DFT results

DFT-HSE06 predicts that AgZn2GaSe4 (space group I-42m) has a computed direct band gap of 1.88 eV.